Calculated properties

compound; symmetry; theory; result
FeHfH₃; #63; r2SCAN; average electron effective mass 1.10 m_e
RhDyBa₃O₆; #167; r2SCAN; "shortest Rh–O bond length 2.11 Å; shortest Dy–O bond length 2.28 Å; shortest Ba–O bond length 2.67 Å"
ZnPt₂Pa; #166; r2SCAN; "interband part of Im ε(ω) at a photon energy of 3 eV 16; interband part of Im ε(ω) at a photon energy of 5 eV 8.5"
W₇Ta; #229; r2SCAN; tantalum electric field gradient (Vzz) 0.00 ×10²¹ V/m²